DFT results

With the RPA on formation and cohesion (on r2SCAN's orbitals), we obtain for Cu₃Be in P4/mmm, tetragonal a cohesive energy E_coh from ACFDT-RPA of 3.27 eV atom⁻¹ and a ΔE_f^RPA of -0.034 eV atom⁻¹.

Calculations on perovskite barium stannate with the RPA on formation and cohesion (on r2SCAN's orbitals) yield a cohesive energy E_coh from ACFDT-RPA of 5.03 eV atom⁻¹.